We ran PET-MAD-S 1.6 (machine-learned potential) on Mo4Al3SiGe4 (space group Imm2) and found that its shear modulus (Hill average) is 129.2 GPa, its Young's modulus (Hill average) is 307.1 GPa, its highest zone-centre vibration of the computed cell is 347.3 cm⁻¹, its energy of mixing from MoAlGe and MoSiGe in the I4mm structure is -9.547 meV/atom, its Poisson's ratio (Hill average) is 0.188 and its longitudinal speed of sound in a polycrystal is 6.745 km/s.
We ran r2SCAN meta-GGA on a disordered solid solution of Ni0.492Co0.508 (space group Fm-3m) and found that its mean sizes of spin moments in atomic spheres (Co) is 1.98 μB and its mean sizes of spin moments in atomic spheres (Ni) is 0.76 μB.